[r2SCAN+U] Cs2NaAlBr6 in Fm-3m: cell volume = 1295 Å³, number of atoms in the cell = 40